First-principles data

## V₂Cu₃ (I4/mmm, #139)
r²SCAN results
cell volume (10 atoms): 121.4 Å³

## CsKLu₂P₂O (I4mm, #107)
MACE-MPA-0 (machine-learned potential) results
cell volume (14 atoms): 371.7 Å³